Computed values

[r²SCAN+rVV10] In8Sc7CaTe16 [C2/m]: unit cell volume (Z = 2) = 1935 Å³
[r²SCAN+rVV10] stannic pyrophosphate [P212121]: volume of the unit cell (Z = 4) = 541.6 Å³
[r²SCAN] AuBr [Fm-3m]: unit cell volume (Z = 4) = 190.1 Å³
[PBEsol] WSn2 [Fddd]: conventional cell volume (Z = 16) = 983.9 Å³
[PBEsol] m-zirconium(IV) oxide: unit cell volume (12 atoms) = 139.6 Å³, volume per atom = 11.63 Å³
[PBEsol] ZnPt2Zr [Fm-3m]: cell volume V = 260.0 Å³, number of formula units Z = 4
[PBE] Ge2COS [Cc]: unit cell volume (20 atoms) = 363.9 Å³
[BEEF-vdW] CsBrF2 [P63/mmc]: cell volume V (Z = 2) = 270.8 Å³
[rev-vdW-DF2] Pt3SnS8 [C2/m]: unit-cell volume = 473.1 Å³, number of atoms in the cell = 24
[HSE06] In2Ag2TeSe3 [C2]: cell volume V = 475.0 Å³, number of formula units Z = 2
[r²SCAN+rVV10] NiAl2 [I4/mmm]: unit cell volume = 77.94 Å³, number of atoms in the cell = 6, volume per atom = 12.99 Å³
[r²SCAN] Y2AsO2 [I4/mmm]: conventional cell volume (Z = 2) = 181.7 Å³
[r²SCAN] Zr4TiBi [C2/c]: conventional cell volume (Z = 4) = 553.9 Å³
[PBEsol] AlIn2NiIr2Ti3 [Amm2]: unit cell volume = 281.1 Å³, number of atoms in the cell = 18, volume per atom = 15.62 Å³
[r²SCAN] Si2CN4 [Aea2]: volume of the unit cell = 369.3 Å³, number of atoms in the cell = 28
[HSEsol] hexagonal vanadium diboride: unit-cell volume (Z = 1) = 22.50 Å³